Computed values

compound  space group  functional  result
AuInO2  R-3m  HSE06  cell volume V (hexagonal axes) 176.9 Å³; number of atoms in the cell 12
Bi<sub>2</sub>O<sub>3</sub> (bismuth(III) oxide)  #160  r2SCAN+D3(BJ)  cell volume V (hexagonal axes, 15 atoms) 275.8 Å³